DFT results

C<sub>2</sub>NbV (P4/mmm, tetragonal) (superlattice with a 1 + 1 repeat) was studied in DFT-r2SCAN, where its enthalpy of formation equals -0.56 eV/atom. ordered Cd<sub>0.8</sub>Hg<sub>0.2</sub>O (001) (I4/m, tetragonal) (film 4.7 angstroms in thickness) was studied in DFT-PBEsol, where its near-Fermi-level density of states (DOS, window half-width ≈ 0.2 eV) equals 0.205 states/eV per atom. Within DFT-r2SCAN, GeSi<sub>2</sub>Sr<sub>2</sub>Zn (P6<sub>3</sub>/mmc, hexagonal) is found to have an imaginary part of the interband dielectric function at 0.5 eV of 13, an imaginary part of the interband dielectric function at 0.75 eV of 15, an imaginary part of the interband dielectric function at 1 eV of 23, an imaginary part of the interband dielectric function at 1.25 eV of 11, an imaginary part of the interband dielectric function at 1.5 eV of 11 and an imaginary part of the interband dielectric function at 2 eV of 12. Within r2SCAN+rVV10 with HSE06 band edges, P on N's site in C6H4Ag2N8 (Pna21) (site 4a at 0.15 0.28 0.47) is found to have a charge-state transition level (1+/0) referenced to the VBM of 0.77 eV and a charge-state transition level (1+/0) under the CBM of 2.07 eV. Holes in ThSiS (I4/mmm) was studied in HSE06 + spin-orbit coupling, where its absolute Seebeck coefficient S(T = 900 K) at doping level N = 1e+18 cm⁻³ equals 55 μV/K, its absolute Seebeck coefficient S(T = 900 K) at doping level N = 1e+19 cm⁻³ equals 56 μV/K and its absolute Seebeck coefficient S(T = 900 K) at doping level N = 1e+20 cm⁻³ equals 59 μV/K. Cu<sub>2</sub>NiPdSc<sub>4</sub> (R-3m, rhombohedral) was studied in DFT-r2SCAN, where its plasma frequency equals 5.42 eV, its root mean square (RMS) electron velocity on the Fermi surface equals 5.22 ×10⁵ m/s, its product of resistivity and mean free path equals 9.07 ×10⁻¹⁶ Ω m², its smallest principal plasma frequency equals 5.34 eV, its plasma frequency along the direction where it is highest equals 5.47 eV and its product of resistivity and electron mean free path along the most favourable axis equals 8.93 ×10⁻¹⁶ Ω m². Within r2SCAN+rVV10 with HSE06 band edges, carbon substituting for phosphorus in P<sub>2</sub>Sr<sub>2</sub>Zn (Ibam, orthorhombic) (growth conditions most conducive to defect formation) is found to have a formation energy at the VBM for charge state +2 of 2.70 eV, a formation energy at the VBM for charge state +1 of 3.10 eV, a formation energy at the VBM for charge state 0 of 2.85 eV and a formation energy at the VBM for charge state -1 of 3.65 eV. Within DFT-r2SCAN, Ni2RuSe4 (P-1) is found to have a Ni 3d projected DOS at the Fermi level (states/eV per Ni atom) of 0.69, a Ru 4d projected DOS at the Fermi level (states/eV per Ru atom) of 0.82 and a Se 4p projected DOS at the Fermi level (states/eV per Se atom) of 0.35. Within r2SCAN+rVV10, SrLa2Se4 (Fd-3m) (at 600 K) is found to have a cubic anharmonic force as a percentage of the harmonic force at classical thermal displacements of 30, a percent of heat-carrying phonon scattering due to four-phonon processes of 20 and a tunnelling contribution as a percentage of thermal conductivity of 21. Eu2H5 (I41/amd) was studied in DFT-r2SCAN, where its theoretical band gap E<sub>g</sub> equals 0.00 eV. Within DFT-r2SCAN, Pd<sub>14</sub>SnV (P4/mmm, tetragonal) is found to have a density of states at the Fermi level of 1.05 per eV per atom. Mg<sub>2</sub>SnZn (P4/mmm, tetragonal) was studied in DFT-r2SCAN, where its N(E<sub>F</sub>) with SOC equals 0.31 per eV per atom.